Computed values

At the a learned potential, quasi-harmonic to first order, on a structure that the potential relaxed and DFT didn't level, DyRhBi (Pnma, no. 62) shows a MLIP-predicted CLTE at T = 300 K, averaged over the three axes of 12.0 ×10⁻⁶ K⁻¹, a mean α_L (ML potential, 300–1000 K) of 12.2 ×10⁻⁶ K⁻¹, a Grüneisen parameter γ at 300 K (MLIP) of 2.05, a (∂P/∂T)_V at 300 K from a machine-learned interatomic potential of 3.79 MPa/K, a lattice thermal expansion coefficient (1/a)(da/dT) at 300 K with an ML potential of 15.3 ×10⁻⁶ K⁻¹ and a linear thermal expansion coefficient along the b axis at 300 K from a machine-learned potential of 5.9 ×10⁻⁶ K⁻¹.
According to a learned potential, quasi-harmonic to first order, on a structure that the potential relaxed and DFT didn't, La2Ni3CuP4 (P-4m2) has a MLIP-predicted CLTE at T = 300 K, averaged over the three axes of 12.8 ×10⁻⁶ K⁻¹, a mean α_L (ML potential, 300–1000 K) of 13.6 ×10⁻⁶ K⁻¹, a Grüneisen parameter γ at 300 K (MLIP) of 2.08, a (∂P/∂T)_V at 300 K from a machine-learned interatomic potential of 5.04 MPa/K, a lattice thermal expansion coefficient (1/a)(da/dT) at 300 K with an ML potential of 14.1 ×10⁻⁶ K⁻¹ and a linear thermal expansion coefficient along the b axis at 300 K from a machine-learned potential of 14.1 ×10⁻⁶ K⁻¹.
At the a learned potential, quasi-harmonic to first order, on a structure that the potential relaxed and DFT didn't level, ordered Mg₀.₅Hg₀.₅Te (I-42d, no. 122) shows a MLIP-predicted CLTE at T = 300 K, averaged over the three axes of 4.7 ×10⁻⁶ K⁻¹, a mean α_L (ML potential, 300–1000 K) of 5.1 ×10⁻⁶ K⁻¹, a Grüneisen parameter γ at 300 K (MLIP) of 0.52, a (∂P/∂T)_V at 300 K from a machine-learned interatomic potential of 0.62 MPa/K, a lattice thermal expansion coefficient (1/a)(da/dT) at 300 K with an ML potential of 5.7 ×10⁻⁶ K⁻¹ and a linear thermal expansion coefficient along the b axis at 300 K from a machine-learned potential of 5.7 ×10⁻⁶ K⁻¹.
At the a learned potential, quasi-harmonic to first order, on a structure that the potential relaxed and DFT didn't level, SrRuPH (P4/nmm, no. 129) shows a MLIP-predicted CLTE at T = 300 K, averaged over the three axes of 8.5 ×10⁻⁶ K⁻¹, a mean α_L (ML potential, 300–1000 K) of 10.6 ×10⁻⁶ K⁻¹, a Grüneisen parameter γ at 300 K (MLIP) of 0.99, a (∂P/∂T)_V at 300 K from a machine-learned interatomic potential of 1.80 MPa/K, a lattice thermal expansion coefficient (1/a)(da/dT) at 300 K with an ML potential of 6.7 ×10⁻⁶ K⁻¹ and a linear thermal expansion coefficient along the b axis at 300 K from a machine-learned potential of 6.7 ×10⁻⁶ K⁻¹.